Computed values

orthorhombic CuFeCoSnGe [Pmma, no. 51] (ferromagnetic alignment) was studied in DFT (PBEsol), where its lattice constant a equals 5.159 Å, its lattice constant b equals 3.730 Å, its lattice constant c equals 7.157 Å, its density equals 8.915 g/cm³ and its mean distance to the nearest neighbour equals 2.465 Å.
monoclinic NaLaSeS [C2/m, no. 12] was studied in r2SCAN+D3(BJ)-ATM, where its mean electronic relative permittivity equals 5.049 and its long-wavelength refractive index (mean over directions) equals 2.247.